K2In2As3 (C2/m, No. 12) by r²SCAN -> volume of the unit cell 903.6 Å³, number of formula units Z 4